Computed values

r²SCAN predicts that Mg3Rh4Sn [P4/mmm] has a volume of the conventional unit cell (8 atoms) of 120.8 Å³.
r²SCAN gives orthorhombic Ag2GeSeTe2 [No. 36] a volume of the conventional unit cell (Z = 4) of 705.5 Å³.
PET-OMat-S (machine-learned potential) gives In3Al2N4Sb [Imm2] a volume of the conventional unit cell of 361.1 Å³ and a number of formula units Z of 2.
PBEsol gives cubic CuInNi2 [No. 225] a volume of the conventional unit cell of 204.5 Å³ and a number of formula units Z of 4.
PBE predicts that tetragonal Dy2GeTe [No. 141] has a volume of the conventional unit cell (Z = 4) of 440.3 Å³ and a volume per atom of 27.52 Å³.
r²SCAN gives gamma-InSe [No. 160] a volume of the conventional unit cell (hexagonal axes, 12 atoms) of 369.2 Å³ and a volume per atom of 30.77 Å³.
r²SCAN predicts that tetragonal BiCoO6Sr2 [No. 87] (remark: doubtful) has a volume of the conventional unit cell of 265.4 Å³ and a number of formula units Z of 2.
HSE06 predicts that monoclinic Hf3O8Sn [No. 3] has a volume of the conventional unit cell (Z = 1) of 145.9 Å³.
SOGGA11 gives hexagonal Co3Nb4 [No. 191] a volume of the conventional unit cell (7 atoms) of 103.0 Å³.
PBEsol predicts that rhombohedral AuPt [No. 166] has a volume of the conventional unit cell (hexagonal axes) of 95.65 Å³, a number of formula units Z of 3 and a volume per atom of 15.94 Å³.
r²SCAN gives Mg5S4Te [I-4m2] a volume of the conventional unit cell of 492.3 Å³, a number of formula units Z of 2 and a volume per atom of 24.62 Å³.
BEEF-vdW predicts that tetragonal Ag3Ba2LiSn4 [No. 115] has a volume of the conventional unit cell (Z = 1) of 282.1 Å³ and a volume per atom of 28.21 Å³.
r²SCAN predicts that hexagonal Ge4Mn3Ni6 [No. 191] has a volume of the conventional unit cell of 171.2 Å³ and a number of formula units Z of 1.
revTPSS predicts that CrPt6Mn [P4/mmm] has a volume of the conventional unit cell (Z = 1) of 115.9 Å³ and a volume per atom of 14.49 Å³.
SCAN predicts that orthorhombic PPtY2 [No. 38] has a volume of the conventional unit cell (Z = 2) of 170.9 Å³ and a volume per atom of 21.36 Å³.
r²SCAN+rVV10 predicts that HgZn2S3 [Cmc21] has a volume of the conventional unit cell of 508.3 Å³ and a number of atoms in the cell of 24.
r²SCAN predicts that RbSi [I41/acd] has a volume of the conventional unit cell (Z = 32) of 2150 Å³.
r²SCAN+SOC gives tetragonal BaCaMg [No. 129] a volume of the conventional unit cell of 254.2 Å³, a number of atoms in the cell of 6 and a volume per atom of 42.36 Å³.
CHGNet 0.3.0+D3(BJ) (machine-learned potential) predicts that monoclinic CdSe4Zn [No. 14] has a volume of the conventional unit cell of 266.8 Å³, a number of formula units Z of 2 and a volume per atom of 22.23 Å³.
r²SCAN predicts that orthorhombic B4Mo3Ti3 [No. 38] has a volume of the conventional unit cell of 227.2 Å³ and a number of formula units Z of 2.
r²SCAN+rVV10+SOC predicts that CsCuF6 [R-3] has a volume of the conventional unit cell (hexagonal axes) of 372.2 Å³, a number of formula units Z of 3 and a volume per atom of 15.51 Å³.
HSE06 gives Cu2InAlSeS3 [P1] a volume of the conventional unit cell (8 atoms) of 166.7 Å³.
r²SCAN gives trigonal CaIrO6Rh [No. 149] a volume of the conventional unit cell of 114.1 Å³, a number of formula units Z of 1 and a volume per atom of 12.68 Å³.
r²SCAN gives rhombohedral Ag4P10Sn [No. 160] a volume of the conventional unit cell (hexagonal axes, Z = 3) of 909.9 Å³.
r²SCAN+rVV10 gives cubic InPdRuZn [No. 216] a volume of the conventional unit cell (16 atoms) of 241.0 Å³ and a volume per atom of 15.06 Å³.
PBE predicts that trigonal OTi3 [No. 163] has a volume of the conventional unit cell (16 atoms) of 218.7 Å³.
r²SCAN predicts that tetragonal GeHfRh2 [No. 139] has a volume of the conventional unit cell of 122.5 Å³ and a number of formula units Z of 2.
HSE03 gives orthorhombic Al2InP3 [No. 71] a volume of the conventional unit cell of 210.9 Å³ and a number of formula units Z of 2.
PET-OMAD-S (machine-learned potential) gives TiTa2 [Cmcm] a volume of the conventional unit cell of 206.0 Å³, a number of formula units Z of 4 and a volume per atom of 17.17 Å³.
r²SCAN gives triclinic MnNbO4 [No. 2] a volume of the conventional unit cell (12 atoms) of 132.1 Å³ and a volume per atom of 11.01 Å³.
r²SCAN gives rhombohedral Co2IrSn [No. 166] a volume of the conventional unit cell (hexagonal axes) of 1458 Å³ and a number of atoms in the cell of 96.
PBE+U gives orthorhombic BeCoCrO4 [No. 62] a volume of the conventional unit cell (Z = 4) of 250.3 Å³ and a volume per atom of 8.940 Å³.